Simulation summary

tetragonal As<sub>4</sub>BeSi<sub>2</sub>Zn [I-4] | HSE06 with spin–orbit coupling | intrinsic Seebeck coefficient at 900 K with DOS scattering 47 uV/K
orthorhombic CrSbTe<sub>3</sub>V [Pmn2<sub>1</sub>] | r2SCAN+rVV10 | V/N 25.6 Å³ per atom
monoclinic P<sub>3</sub>S<sub>4</sub>Y<sub>8</sub> [C2/m] | r2SCAN meta-GGA | unscreened plasma frequency 2.92 eV | RMS Fermi velocity 4.62 ×10⁵ m/s | ρ<sub>0λ</sub> product 30.0 ×10⁻¹⁶ Ω m² | ω<sub>p</sub>,min 2.80 eV | highest plasma frequency ω<sub>p</sub> in any direction 3.09 eV | ρλ along the most favorable axis 27.2 ×10⁻¹⁶ Ω m²
cubic AgAmCs<sub>2</sub>I<sub>6</sub> [Fm-3m] | r2SCAN+rVV10 | V/N 43.9 Å³ per atom
orthorhombic BaEuMgTe<sub>3</sub> [Cmcm] | r2SCAN+rVV10 | unscreened plasma frequency 0.25 eV | RMS Fermi velocity 1.67 ×10⁵ m/s | ω<sub>p</sub>,min 0.20 eV | highest plasma frequency ω<sub>p</sub> in any direction 0.32 eV | current spin polarization 98 %
rhombohedral B<sub>6</sub>O<sub>18</sub>SnSr<sub>7</sub> [R-3], positive charge carriers (holes) | r2SCAN with spin–orbit coupling (remark: The holes are so heavy that they may hop rather than move in bands, which the calculation assumes) | thermoelectric power (TEP) at 600 K with doping of 1e+18 per cubic centimetre 845 uV/K | thermoelectric power (TEP) at 600 K with doping of 1e+19 per cubic centimetre 647 uV/K | thermoelectric power (TEP) at 600 K with doping of 1e+20 per cubic centimetre 448 uV/K | thermoelectric power (TEP) at 600 K with doping of 1e+21 per cubic centimetre 251 uV/K
Bi substituting for As or P at the In<sub>0.5</sub>Al<sub>0.5</sub>As/InP(001) interface, 1.43×10¹⁴/cm² | r2SCAN meta-GGA | interfacial segregation energy relative to bulk InP -0.03 eV | interfacial segregation energy relative to bulk In<sub>0.5</sub>Al<sub>0.5</sub>As -0.10 eV | energy change on moving the impurity from the interior of InP to the interior of In<sub>0.5</sub>Al<sub>0.5</sub>As 0.07 eV | change in band lineup (In<sub>0.5</sub>Al<sub>0.5</sub>As minus InP) -0.01 eV
tetragonal Gd<sub>2</sub>O<sub>5</sub>Re [I4/m] | r2SCAN meta-GGA | modulus of the Gd atomic spin moment with SO coupling 6.83 μ_B